We ran HSE06 with spin–orbit coupling on conduction-band electrons in gallium tin oxide Ga₄SnO₈ (space group C2/m, monoclinic) and found that its maximum PF/τ at room temperature is 2.2 ×10¹⁰ W/(m K² s), its maximum PF/τ at 600 K is 6.2 ×10¹⁰ W/(m K² s) and its maximum PF/τ at 900 K is 11 ×10¹⁰ W/(m K² s).